Compound & Symmetry & Method & Result \\
\hline
Cs$_2$PaSe$_3$ & C2/m & r²SCAN+rVV10 & sizes of spin moments (with spin-orbit coupling, Pa) 0.91 μB \\
LiPuO$_2$(PO$_4$) & P-1 & r²SCAN & sizes of spin moments (with spin-orbit coupling, Pu) 1.50 μB; net spin moment (with spin-orbit coupling) 1.86 μB per formula unit \\
MnPtO4 & P21/c & r²SCAN+U & sizes of spin moments (with spin-orbit coupling, Mn) 2.57 μB \\
EuAu$_3$In$_3$ & Pmmn & r²SCAN & sizes of spin moments (with spin-orbit coupling, Eu) 6.81 μB \\
Na$_3$AgPu$_2$S$_6$ & C2/m & r²SCAN & sizes of spin moments (with spin-orbit coupling, Pu) 3.85 μB; net spin moment (with spin-orbit coupling) 7.73 μB per formula unit \\
Ag$_3$ReBr$_8$ & C222 & r²SCAN+rVV10 & sizes of spin moments (with spin-orbit coupling, Re) 1.74 μB \\
Fr$_2$RbFeF$_6$ & Fm-3m & r²SCAN+U & sizes of spin moments (with spin-orbit coupling, Fe) 4.10 μB; net spin moment (with spin-orbit coupling) 5.00 μB per formula unit \\
CdNpVO6 & C2/c & r²SCAN+U & sizes of spin moments (with spin-orbit coupling, Np) 1.48 μB \\
UHSeI & R3m & r²SCAN+rVV10 & sizes of spin moments (with spin-orbit coupling, U) 1.58 μB; net spin moment (with spin-orbit coupling) 1.89 μB per formula unit \\
Li$_2$CaNpF$_8$ & C2 & r²SCAN & sizes of spin moments (with spin-orbit coupling, Np) 2.49 μB \\
Sr2MnPt3Ga4 & P-4m2 & r²SCAN & sizes of spin moments (with spin-orbit coupling, Mn) 3.87 μB \\
WFeRh$_2$ & P4/mmm & r²SCAN & sizes of spin moments (with spin-orbit coupling, W) 0.58 μB; sizes of spin moments (with spin-orbit coupling, Fe) 2.76 μB; net spin moment (with spin-orbit coupling) 1.98 μB per formula unit \\
Fr2PuF6 & P-3m1 & r²SCAN+U & sizes of spin moments (with spin-orbit coupling, Pu) 3.36 μB; net spin moment (with spin-orbit coupling) 3.86 μB per formula unit \\
UPuCl6 & R-3 & r²SCAN+U & sizes of spin moments (with spin-orbit coupling, U) 2.60 μB; sizes of spin moments (with spin-orbit coupling, Pu) 4.59 μB; net spin moment (with spin-orbit coupling) 7.75 μB per formula unit \\
US2Br2 & C2/m & r²SCAN+rVV10 & sizes of spin moments (with spin-orbit coupling, U) 1.82 μB \\
Fe$_2$CoPtN & P4/mmm & r²SCAN & sizes of spin moments (with spin-orbit coupling, Fe) 2.77 μB; sizes of spin moments (with spin-orbit coupling, Co) 1.52 μB; sizes of spin moments (with spin-orbit coupling, Pt) 0.43 μB; net spin moment (with spin-orbit coupling) 7.79 μB per formula unit \\